{"formula": "ZnIn2Te2Se2", "sg": "C2", "xc": "r2SCAN+rVV10 and r2SCAN", "elastic constant (C11) [GPa]": 83.0, "elastic constant (C12) [GPa]": 28.5, "elastic constant (C13) [GPa]": 11.5, "elastic constant (C22) [GPa]": 46.5, "elastic constant (C23) [GPa]": 24.7, "elastic constant (C33) [GPa]": 56.5}